DFT results

Task: estimate the r²SCAN result for Sn3(PO4)2 (P21/c) (remark: without LO-TO splitting).
Answer: highest zone-center phonon 1137 cm-1

Task: estimate the HSEsol result for AlZn2SrSi (Imm2).
Answer: lowest optical phonon at the zone centre (negative if imaginary) 109.0 cm⁻¹